Simulation summary

crystal	symmetry	system	method	remark	result
lanthanum osmium iodide (La6OsI10)	P-1	(010) face, I-terminated, with I and LaI beneath, from the bulk band edges	HSE06 hybrid DFT	-	conduction band minimum below the vacuum level 3.59 eV
Y2Au2GeSi	P-6m2	-	r2SCAN meta-GGA	-	imaginary dielectric function ε_2 (interband only) at 0.5 eV 21; imaginary dielectric function ε_2 (interband only) at 0.75 eV 45; imaginary dielectric function ε_2 (interband only) at 1 eV 30; imaginary dielectric function ε_2 (interband only) at 1.25 eV 27; imaginary dielectric function ε_2 (interband only) at 1.5 eV 18; imaginary dielectric function ε_2 (interband only) at 2 eV 19
potassium yttrium copper bromide (KY2CuBr8)	P-1	-	r2SCAN+rVV10	-	average K Bader charge 0.83 e; average Y Bader charge 2.09 e; average Cu Bader charge 0.53 e; average Br Bader charge -0.69 e
Ba-Cu-Zn compound BaCu7Zn5	Imm2	-	r2SCAN meta-GGA	-	σ_abs/V for a small spherical nanoparticle in water at λ = 400–700 nm 21 μm²/μm³; σ_abs/V for a small spherical nanoparticle in water at λ = 700–1350 nm 3.0 μm²/μm³
HgZnTe2	Cm	at 300 K	r2SCAN+rVV10	-	median heat-carrier MFP 13 nm; median velocity of the phonons responsible for heat conduction 1.5 km/s; τ_median of heat-conducting phonons 9.9 ps
La-Fe-Ni compound LaFeNi4	P-6m2	-	r2SCAN + spin-orbit coupling	-	anisotropy constant K -1.19 MJ/m³; MAE -0.16 meV per magnetic atom; spin magnetization μ₀M 0.57 T
C20H20Br4I2N4	P-1	-	r2SCAN+rVV10	-	bulk-to-shear modulus ratio 2.64; longitudinal wave speed c_L 2.85 km/s; speed of sound (transverse waves) 1.43 km/s; v_m 1.60 km/s; θ_Debye 210 K; theoretical minimum κ_L 0.61 W/mK
monoclinic WO3	P21/c	vanadium incorporated on the tungsten sublattice	r2SCAN, against HSE06's band edges	-	E_C − E_D 1.63 eV; acceptor transition level relative to the valence band maximum 1.27 eV; deepest defect level measured from the nearest band edge 1.27 eV
potassium barium tungsten oxide (KBa7W8O32)	P1	(010) face	r2SCAN meta-GGA	-	surface formation energy 0.43 J/m²
F-43m CdS(100)/I-42d CuAlTe2(001) heterojunction, fit 3	-	-	HSE06 hybrid DFT	not checked against measurements	valence band offset E_v(film) − E_v(substrate) -1.69 eV; conduction band offset E_c(film) − E_c(substrate) -1.69 eV
Ni-Cu-Sn compound Ni9CuSn2	P4/mmm	-	r2SCAN meta-GGA	-	Drude plasma frequency 3.46 eV; Fermi velocity v_F (rms) 2.53 ×10⁵ m/s; product of resistivity and mean free path 13.0 ×10⁻¹⁶ Ω m²; ω_p,min 3.17 eV; Drude plasma energy (maximum over directions) 3.60 eV; ρλ product along the best axis 11.9 ×10⁻¹⁶ Ω m²
TiMnCo2Rh2Al2	P-4m2	-	r2SCAN meta-GGA	-	formation energy -0.74 eV per atom